PBEsol with the coupling to phonons run on Sn2MoNb4Ti (No. 115) finished: electronic heat capacity coefficient γel = 70.92 mJ/(mol K²)
GGA-PBE run on orthorhombic MnFeP (Pnma) finished: volumetric mass density = 6.98 g/cm³, energy relative to competing phases = -27 meV atom⁻¹, cohesive energy = 4.66 eV/atom, DOS(EF) = 0.87 per eV per atom